Simulation summary

When CuMg2V2O8 [P2_1/c] (at 600 K) is calculated with r²SCAN, the lattice thermal conductivity within one 100 nm grain (a) is 3.1 W/(m K), the lattice thermal conductivity within one 100 nm grain (b) is 3.1 W/(m K) and the lattice thermal conductivity within one 100 nm grain (c) is 2.6 W/(m K). We ran r²SCAN+rVV10 on CrTeS [P3m1] (at 300 K) (remark: metallic, and in good metals electrons carry most of the heat; the lattice part leaves out scattering by electrons, so may be too high) and found that its lattice thermal conductivity within one 100 nm grain (a) is 4.9 W/(m K), its lattice thermal conductivity within one 100 nm grain (b) is 4.9 W/(m K) and its lattice thermal conductivity within one 100 nm grain (c) is 0.66 W/(m K). When Ca2HfZrN4 [P2/m] (at 600 K) is calculated with r²SCAN, the lattice thermal conductivity within one 100 nm grain (a) is 3.9 W/(m K), the lattice thermal conductivity within one 100 nm grain (b) is 4.7 W/(m K) and the lattice thermal conductivity within one 100 nm grain (c) is 2.4 W/(m K). When Tl2PdCl4 [P4/mmm] (at 300 K) is calculated with r²SCAN+rVV10, the lattice thermal conductivity within one 100 nm grain (a) is 0.45 W/(m K), the lattice thermal conductivity within one 100 nm grain (b) is 0.45 W/(m K) and the lattice thermal conductivity within one 100 nm grain (c) is 0.49 W/(m K).